According to r2SCAN+rVV10, Nd2PmIn3Te6 in C2/m (remark: 4f levels left out) has an energy above the convex hull of 41 meV/atom, a density of states at the Fermi level of 0.02 per eV per atom, a band-structure Sommerfeld coefficient γ_band of 0.7 mJ/(mol K²), a crystal density of 6.15 g/cm^3 and a SOC-corrected formation energy of -1.141 eV/atom.
At the r²SCAN level, La4Au in I4/m shows an energy above the convex hull of 32 meV/atom, an E_coh of 4.18 eV/atom, a density of states at the Fermi level of 1.08 per eV per atom, a band-structure Sommerfeld coefficient γ_band of 12.75 mJ/(mol K²), a crystal density of 7.35 g/cm^3 and a SOC-corrected formation energy of -0.354 eV/atom.
At the r²SCAN level, CaRuRhC2 in I-4m2 shows an energy above the convex hull of 276 meV/atom, an E_coh of 5.74 eV/atom, a density of states at the Fermi level of 0.34 per eV per atom, a band-structure Sommerfeld coefficient γ_band of 4.00 mJ/(mol K²) and a crystal density of 6.34 g/cm^3.
According to r²SCAN, Y2NbRu5Si2 in P4/mbm has an energy above the convex hull of 0.0 meV/atom, an E_coh of 6.25 eV/atom, a density of states at the Fermi level of 0.28 per eV per atom, a band-structure Sommerfeld coefficient γ_band of 6.7 mJ/(mol K²) and a crystal density of 8.55 g/cm^3.
According to r²SCAN, Ni6Zn2C in P4/mmm has an energy above the convex hull of 63 meV/atom, an E_coh of 4.38 eV/atom, a density of states at the Fermi level of 0.18 per eV per atom, a band-structure Sommerfeld coefficient γ_band of 3.87 mJ/(mol K²) and a crystal density of 8.61 g/cm^3.
At the r²SCAN level, Ca2Pt2In3 in C2/m shows an energy above the convex hull of 53 meV/atom, an E_coh of 4.07 eV/atom, a density of states at the Fermi level of 0.34 per eV per atom, a band-structure Sommerfeld coefficient γ_band of 5.60 mJ/(mol K²), a crystal density of 8.50 g/cm^3 and a SOC-corrected formation energy of -0.806 eV/atom.
At the r²SCAN level, ZrRhB4 in Pbam shows an energy above the convex hull of 60 meV/atom, an E_coh of 6.60 eV/atom, a density of states at the Fermi level of 0.30 per eV per atom, a band-structure Sommerfeld coefficient γ_band of 4.20 mJ/(mol K²) and a crystal density of 6.89 g/cm^3.
At the r²SCAN level, Ag2Zn2Ga7 in C2/c shows an energy above the convex hull of 90 meV/atom, an E_coh of 2.52 eV/atom, a density of states at the Fermi level of 0.29 per eV per atom, a band-structure Sommerfeld coefficient γ_band of 7.6 mJ/(mol K²) and a crystal density of 6.95 g/cm^3.
At the r²SCAN level, Ca3Pt3Ga in Cmcm shows an energy above the convex hull of 33 meV/atom, an E_coh of 4.73 eV/atom, a density of states at the Fermi level of 0.39 per eV per atom, a band-structure Sommerfeld coefficient γ_band of 6.51 mJ/(mol K²), a crystal density of 8.40 g/cm^3 and a SOC-corrected formation energy of -0.967 eV/atom.
According to r²SCAN, KFeTaS3 in P21/m has an energy above the convex hull of 17 meV/atom, an E_coh of 4.88 eV/atom, a density of states at the Fermi level of 0.04 per eV per atom, a band-structure Sommerfeld coefficient γ_band of 0.54 mJ/(mol K²), a crystal density of 5.01 g/cm^3 and a SOC-corrected formation energy of -1.153 eV/atom.
According to r²SCAN, Pd4Pt5 in Immm has an energy above the convex hull of 12 meV/atom, an E_coh of 5.00 eV/atom, a density of states at the Fermi level of 1.86 per eV per atom, a band-structure Sommerfeld coefficient γ_band of 39.42 mJ/(mol K²), a crystal density of 17.12 g/cm^3 and a SOC-corrected formation energy of -0.030 eV/atom.
According to r²SCAN, Pd8Sn2Sb in C2/m has an energy above the convex hull of 42 meV/atom, an E_coh of 4.25 eV/atom, a density of states at the Fermi level of 0.39 per eV per atom, a band-structure Sommerfeld coefficient γ_band of 10.2 mJ/(mol K²), a crystal density of 10.97 g/cm^3 and a SOC-corrected formation energy of -0.440 eV/atom.
According to r²SCAN, CoPt3 in P63/mmc has an energy above the convex hull of 83 meV/atom, an E_coh of 5.49 eV/atom, a density of states at the Fermi level of 1.13 per eV per atom, a band-structure Sommerfeld coefficient γ_band of 10.68 mJ/(mol K²), a crystal density of 18.4 g/cm^3 and a SOC-corrected formation energy of -0.039 eV/atom.
According to r²SCAN, Sc3Rh4Cu in R-3m has an energy above the convex hull of 0.0 meV/atom, an E_coh of 5.56 eV/atom, a density of states at the Fermi level of 0.39 per eV per atom, a band-structure Sommerfeld coefficient γ_band of 7.36 mJ/(mol K²) and a crystal density of 8.21 g/cm^3.
At the r²SCAN level, Ni3Pd2AuSe8 in R3m shows an energy above the convex hull of 34 meV/atom, an E_coh of 3.57 eV/atom, a density of states at the Fermi level of 0.43 per eV per atom, a band-structure Sommerfeld coefficient γ_band of 14.3 mJ/(mol K²), a crystal density of 7.32 g/cm^3 and a SOC-corrected formation energy of -0.293 eV/atom.
At the r²SCAN level, TaNbSi2P2 in P4mm shows an energy above the convex hull of 22 meV/atom, an E_coh of 5.77 eV/atom, a density of states at the Fermi level of 0.24 per eV per atom, a band-structure Sommerfeld coefficient γ_band of 3.36 mJ/(mol K²), a crystal density of 7.17 g/cm^3 and a SOC-corrected formation energy of -0.687 eV/atom.
According to r²SCAN, Fe5Rh4Pd in P4/mmm has an energy above the convex hull of 34 meV/atom, an E_coh of 5.10 eV/atom, a density of states at the Fermi level of 0.90 per eV per atom, a band-structure Sommerfeld coefficient γ_band of 21.2 mJ/(mol K²) and a crystal density of 9.80 g/cm^3.
At the r²SCAN level, LaRh2GeSi in I4mm shows an energy above the convex hull of 0.0 meV/atom, an E_coh of 5.73 eV/atom, a density of states at the Fermi level of 0.49 per eV per atom, a band-structure Sommerfeld coefficient γ_band of 5.75 mJ/(mol K²) and a crystal density of 8.15 g/cm^3.
At the r²SCAN level, Mg14AgGa in Amm2 shows an energy above the convex hull of 50 meV/atom, an E_coh of 1.87 eV/atom, a density of states at the Fermi level of 0.36 per eV per atom, a band-structure Sommerfeld coefficient γ_band of 13.8 mJ/(mol K²) and a crystal density of 2.50 g/cm^3.
According to r²SCAN, CaAuGa5 in P4/mmm has an energy above the convex hull of 142 meV/atom, an E_coh of 3.08 eV/atom, a density of states at the Fermi level of 0.36 per eV per atom, a band-structure Sommerfeld coefficient γ_band of 5.88 mJ/(mol K²), a crystal density of 7.15 g/cm^3 and a SOC-corrected formation energy of -0.273 eV/atom.
At the r2SCAN+rVV10 level, La2U2Se9 in Pmma shows an energy above the convex hull of 4 meV/atom, an E_coh of 5.12 eV/atom, a density of states at the Fermi level of 0.20 per eV per atom, a band-structure Sommerfeld coefficient γ_band of 6.0 mJ/(mol K²), a crystal density of 7.58 g/cm^3 and a SOC-corrected formation energy of -1.673 eV/atom.
According to r²SCAN, Hf3Fe8In in R3m has an energy above the convex hull of 12 meV/atom, an E_coh of 5.09 eV/atom, a density of states at the Fermi level of 0.63 per eV per atom, a band-structure Sommerfeld coefficient γ_band of 17.9 mJ/(mol K²), a crystal density of 10.52 g/cm^3 and a SOC-corrected formation energy of -0.190 eV/atom.
At the r²SCAN level, Ta2IrB2 in Immm shows an energy above the convex hull of 58 meV/atom, an E_coh of 7.85 eV/atom, a density of states at the Fermi level of 0.42 per eV per atom, a band-structure Sommerfeld coefficient γ_band of 5.00 mJ/(mol K²), a crystal density of 16.03 g/cm^3 and a SOC-corrected formation energy of -0.769 eV/atom.
According to r2SCAN+rVV10, BaSrNi in C2/m has an energy above the convex hull of 44 meV/atom, an E_coh of 3.00 eV/atom, a density of states at the Fermi level of 0.64 per eV per atom, a band-structure Sommerfeld coefficient γ_band of 4.56 mJ/(mol K²) and a crystal density of 3.94 g/cm^3.